BiSc3O6 (bismuth scandium oxide) (space group P2/c, No. 13) by r2SCAN+rVV10 -> ΔE_f -3.19 eV/atom
Na2CuCrF7 (sodium copper chromium fluoride) (space group Pnma, No. 62) by r2SCAN+U -> E above hull 8 meV atom⁻¹, D_calc 3.58 g cm⁻³
Rb2MgMn2ZnAs4 (010) (space group C222, No. 21) by r²SCAN -> E_surf 0.30 J m⁻²
TaO2 (tantalum oxide) (space group I41/a, No. 88), (110) face, 3.4 Å film by GGA-PBEsol -> E_surf 1.29 J m⁻²
Ba4Ga8PSe15 (space group P2, No. 3) by r²SCAN -> maximum local spin moment 0.449 Bohr magnetons
amorphous Mg0.8Ti0.2O1.03N0.11 on InP by dielectric-dependent PBE0 (remark: a learned potential made the glass; this method failed its lab check) -> calculated energy gap of the insulator 5.308 eV
W-Mo-Cr compound WMo2Cr (space group F-43m, No. 216), -2.25% biaxial strain in the (001) plane by DFT-LDA -> lowest zone-center optical phonon frequency (negative if imaginary) 180.8 cm-1
rhombohedral KTbS2(0001)/rhombohedral Al2O3(0001) heterojunction by r2SCAN+rVV10 with HSE06 band edges (remark: 4f levels left out) -> valence band offset ΔE_v (positive if lower in the substrate) 2.65 eV, conduction band offset ΔE_c (positive if lower in the substrate) -2.40 eV